DFT results

Task: estimate the r²SCAN result for SnPbPBr (#10).
Answer: conventional cell volume (Z = 2) 228.1 Å³

Task: estimate the r²SCAN result for the yttrium gallium germanide Y5GaGe3 (#8).
Answer: conventional cell volume (18 atoms) 431.9 Å³

Q: What does r²SCAN give for intermetallic HfCo5 (#216)?
A: The unit cell volume is 298.8 Å³ and the number of formula units Z is 4.

Task: estimate the DFT-LDA result for the magnesium cadmium zinc telluride MgCdZnTe3 (#156).
Answer: cell volume V (Z = 2) 374.9 Å³

Q: What does GGA-PBE give for the cobalt vanadium silicide CoVSi2 (#123)?
A: The unit-cell volume (Z = 1) is 47.24 Å³.

Q: What does r²SCAN give for ScTaO3F2 (#32)?
A: The unit cell volume is 365.4 Å³ and the number of atoms in the cell is 28.

Task: estimate the GGA-PBEsol result for intermetallic MgSc2Ir (#225).
Answer: unit cell volume (Z = 4) 289.3 Å³

Q: What does optB86b-vdW give for lithium hexafluoroplumbate (#162)?
A: The unit cell volume (9 atoms) is 104.4 Å³.

Task: estimate the r²SCAN+rVV10 result for iron telluride (#119).
Answer: unit cell volume (4 atoms) 110.2 Å³

Q: What does PW91 give for the strontium lead titanium oxide Sr2PbTiO6 (#123)?
A: The volume of the unit cell (10 atoms) is 141.5 Å³ and the volume per atom is 14.15 Å³.

Task: estimate the r²SCAN result for silver hexacyanocobaltate (#162).
Answer: volume of the conventional unit cell (Z = 1) 284.6 Å³

Q: What does r²SCAN give for Hf3Al3C5 (P63/mmc)?
A: The volume of the unit cell (Z = 2) is 260.9 Å³.

Q: What does GGA-PBEsol give for bismuth oxyselenide (#139)?
A: The volume of the unit cell (Z = 2) is 182.4 Å³.

Q: What does PET-OMat-S (machine-learned potential) give for RuCoNiPdSi8 (R3m)?
A: The unit cell volume (hexagonal axes) is 516.2 Å³ and the number of formula units Z is 3.

Task: estimate the GGA-PBE result for In2Al2PBi3 (#25).
Answer: unit cell volume 261.0 Å³ and number of atoms in the cell 8

Task: estimate the MS0 result for the lead strontium sulfide Pb2SrS3 (#164).
Answer: volume of the unit cell 162.7 Å³ and number of formula units Z 1

Q: What does optB88-vdW give for Hf3CN2 (#12)?
A: The cell volume V (24 atoms) is 283.6 Å³.

Task: estimate the PBE+D3 result for half-Heusler HfPdSn.
Answer: cell volume V 250.3 Å³ and number of formula units Z 4

Q: What does r²SCAN give for intermetallic Hf5Ta3V4 (#107)?
A: The cell volume V (24 atoms) is 436.5 Å³ and the volume per atom is 18.19 Å³.

Task: estimate the PET-OMAD-S+D3(BJ) (machine-learned potential) result for Au2SnS2Se (#36).
Answer: cell volume V (24 atoms) 547.6 Å³ and volume per atom 22.82 Å³

Task: estimate the GGA-PBEsol result for the barium cobalt arsenide BaCo6As4 (#139).
Answer: unit cell volume 334.6 Å³ and number of formula units Z 2

Task: estimate the r²SCAN+rVV10 result for La2PI (R-3m).
Answer: unit cell volume (hexagonal axes, 12 atoms) 372.2 Å³

Task: estimate the PET-OMAD-S (machine-learned potential) result for tantalum nitride (#194).
Answer: cell volume 41.73 Å³ and number of formula units Z 2

Task: estimate the SevenNet-l3i5+D3(BJ) (machine-learned potential) result for SnSi5C6 (P3m1).
Answer: cell volume (12 atoms) 134.2 Å³

Task: estimate the r²SCAN result for CaAlBO4 (I-4).
Answer: volume of the conventional unit cell (Z = 2) 154.0 Å³

Q: What does r²SCAN give for the cadmium yttrium oxide Cd3Y2O6 (#160)?
A: The conventional cell volume (hexagonal axes) is 529.6 Å³, the number of formula units Z is 3 and the volume per atom is 16.05 Å³.

Task: estimate the LAK result for Al2Si2SO5 (#8).
Answer: unit cell volume 236.7 Å³ and number of atoms in the cell 20

Q: What does GGA-PBEsol give for the lutetium tin telluride Lu2SnTe (#122)?
A: The volume of the conventional unit cell is 611.3 Å³ and the number of atoms in the cell is 16.

Q: What does r²SCAN give for Ca2LaGeS4Cl3 (Cmc21)?
A: The unit cell volume (44 atoms) is 1039 Å³ and the volume per atom is 23.62 Å³.

Task: estimate the PET-OMat-S (machine-learned potential) result for the sodium hafnium nitride NaHf2N3 (#164).
Answer: volume of the unit cell 76.54 Å³ and number of formula units Z 1

Q: What does r²SCAN give for intermetallic Zr4PtAu (#124)?
A: The volume of the unit cell is 249.1 Å³, the number of formula units Z is 2 and the volume per atom is 20.76 Å³.

Q: What does r²SCAN give for intermetallic Li2PdCd (#225)?
A: The unit cell volume is 239.9 Å³ and the number of formula units Z is 4.